First-principles data

formula  symmetry  theory  result
BaInSn  Imm2, #44  DFT-r2SCAN  resistivity times mean free path along worst axis 160 ×10⁻¹⁶ Ω m²
Ra5Al5Pb  P-6m2, #187  DFT-r2SCAN  resistivity times mean free path along worst axis 75.2 ×10⁻¹⁶ Ω m²
Pd5GaAl2  Pbam, #55  DFT-r2SCAN  resistivity times mean free path along worst axis 20.6 ×10⁻¹⁶ Ω m²
SmPdSb  P63/mmc, #194  DFT-r2SCAN  resistivity times mean free path along worst axis 94.5 ×10⁻¹⁶ Ω m²
CaYIrGe2  C2/m, #12  DFT-r2SCAN  resistivity times mean free path along worst axis 101 ×10⁻¹⁶ Ω m²
Ca5Rh  Pnma  DFT-r2SCAN  resistivity times mean free path along worst axis 31.8 ×10⁻¹⁶ Ω m²
AgInSn3  C2/m, #12  DFT-r2SCAN  resistivity times mean free path along worst axis 14.9 ×10⁻¹⁶ Ω m²
Hf4Fe3Cu  P4/mmm, #123  DFT-r2SCAN  resistivity times mean free path along worst axis 28.5 ×10⁻¹⁶ Ω m²; spin polarisation of current 28 %
Sc3Ni4Si4  Immm, #71  DFT-r2SCAN  resistivity times mean free path along worst axis 32.7 ×10⁻¹⁶ Ω m²; spin polarisation of current 18 %
Sr2Pd4Ga3Ge  P-4m2  DFT-r2SCAN  resistivity times mean free path along worst axis 29.5 ×10⁻¹⁶ Ω m²
LaAu2AlSi  P4/nmm, #129  DFT-r2SCAN  resistivity times mean free path along worst axis 19.4 ×10⁻¹⁶ Ω m²
Ba3SrCa3  P6/mmm  DFT-r2SCAN  resistivity times mean free path along worst axis 109 ×10⁻¹⁶ Ω m²; spin polarisation of current -7 %
SrPd6Cu6  Immm, #71  DFT-r2SCAN  resistivity times mean free path along worst axis 19.2 ×10⁻¹⁶ Ω m²
TaCrSi  Pnma, #62  DFT-r2SCAN  resistivity times mean free path along worst axis 60.1 ×10⁻¹⁶ Ω m²
Mg2Zn  P-62m, #189  DFT-r2SCAN  resistivity times mean free path along worst axis 15.7 ×10⁻¹⁶ Ω m²
Ca2LaAu2  P4/mbm, #127  DFT-r2SCAN  resistivity times mean free path along worst axis 28.0 ×10⁻¹⁶ Ω m²
Zr8Cu3Ag  P4/mmm  DFT-r2SCAN  resistivity times mean free path along worst axis 31.4 ×10⁻¹⁶ Ω m²
Sc4Pt2AuZn  R-3m  DFT-r2SCAN  resistivity times mean free path along worst axis 14.4 ×10⁻¹⁶ Ω m²
Ag3Au  Pmmm, #47  DFT-r2SCAN  resistivity times mean free path along worst axis 10.7 ×10⁻¹⁶ Ω m²
Y2MgAu3  P-3m1, #164  DFT-r2SCAN  resistivity times mean free path along worst axis 17.8 ×10⁻¹⁶ Ω m²
Hf6RhIr5  C2/m, #12  DFT-r2SCAN  resistivity times mean free path along worst axis 45.6 ×10⁻¹⁶ Ω m²
ZrRhIn  P-62m, #189  DFT-r2SCAN  resistivity times mean free path along worst axis 27.2 ×10⁻¹⁶ Ω m²
Y5Zn2Te2  Cmce, #64  r2SCAN+rVV10  resistivity times mean free path along worst axis 53.5 ×10⁻¹⁶ Ω m²; spin polarisation of current 52 %
Ba2Rh2In3  C2/m  DFT-r2SCAN  resistivity times mean free path along worst axis 41.5 ×10⁻¹⁶ Ω m²